## Ba4GaIr2O10 [#36]
r2SCAN results
conduction-band effective mass along c: 14 m_e
me*[100]: 19 m_e

## YMnW2O8 [P-1]
r2SCAN+U results
me* at 18° from b: 3.6 m_e
effective mass of conduction electrons along a direction inclined 18° to the reciprocal lattice vector a*: 4.2 m_e

## MnPtSnO6 [#102]
r2SCAN+U results
in-plane (ab) electron effective mass: 1.4 m_e
conduction-band effective mass along c: 1.1 m_e

## Sr3ZnON2 [#123]
r2SCAN results
in-plane (ab) electron effective mass: 1.2 m_e
conduction-band effective mass along c: 1.0 m_e

## CsPb(BF4)3 [Cm]
r2SCAN results
effective mass of electrons at an angle of 5° to the normal of the ab plane: 13 m_e
electron effective mass perpendicular to that direction: 3.0 m_e

## manganese(II) selenate (MnSeO4) [#31]
r2SCAN+U results
conduction-band effective mass along c: 0.47 m_e
me* along b: 0.49 m_e
me*[100]: 0.50 m_e

## Gd3AlS6 [#36]
r2SCAN results
me*[100]: 0.84 m_e
me* along b: 6.6 m_e
conduction-band effective mass along c: 15 m_e

## SrCaSmBiO6 [#2]
r2SCAN results
electron mass 6° off the [011] direction: 0.58 m_e
electron mass 25° off the [11−1] direction: 0.59 m_e
electron effective mass at 19° from the a axis: 0.79 m_e

## NaLa2BiO6 [#14]
r2SCAN results
me* along b: 0.84 m_e
electron effective mass at 3° from the a axis: 1.4 m_e
effective mass of electrons at an angle of 3° to the normal of the ab plane: 1.4 m_e

## SrMo2O5(SeO3)2 [#2]
r2SCAN+rVV10 results
me* at 5° from b: 2.7 m_e
electron mass 18° off the [101] direction: 22 m_e
electron mass 18° off the [10−1] direction: 29 m_e

## AuScSnSeS2 [#63]
r2SCAN results
me* along b: 0.25 m_e
me*[100]: 0.38 m_e
conduction-band effective mass along c: 0.67 m_e

## Sm3TbO6 [#148]
r2SCAN results
in-plane (ab) electron effective mass: 0.50 m_e
conduction-band effective mass along c: 0.43 m_e

## C20H16 [#2]
r2SCAN+rVV10 results
electron mass 9° off the [110] direction: 9.6 m_e
effective mass of electrons at an angle of 5° to the normal of the ab plane: 20 m_e
electron mass 8° off the [1−10] direction: 27 m_e

## Na3ZrV2S6 [#12]
r2SCAN results
electron mass 9° off the [10−1] direction: 14 m_e
me* along b: 24 m_e

## Cu2Mn3O8 [#12]
r2SCAN+U results
effective mass of electrons at an angle of 40° to the normal of the ab plane: 2.4 m_e
me* along b: 3.4 m_e
electron effective mass at 40° from the a axis: 39 m_e

## Ba4AlNbO8 [Cmmm]
r2SCAN results
me*[100]: 0.97 m_e
conduction-band effective mass along c: 1.2 m_e
me* along b: 2.1 m_e